Q: What does r2SCAN meta-GGA give for V₂In (I4/mmm, No. 139)?
A: The quadrupole coupling size (In) is 220 MHz and the highest NQR line (In) is 36.7 MHz.

Q: What does r²SCAN+rVV10 give for Bi₂Sc₂STe₅ (R3m, No. 160)?
A: The density is 6.341 g/cm³, the mean distance to the nearest neighbour is 2.895 Å, the lattice constant a is 4.195 Å, the lattice constant c is 60.71 Å and the mean distance from the Sc site to its 6 nearest neighbours is 2.942 Å.